Formula, Symmetry, Functional, Theoretical band gap [eV]
Mg3RhSn3, P63/mmc, r2SCAN meta-GGA, 0.00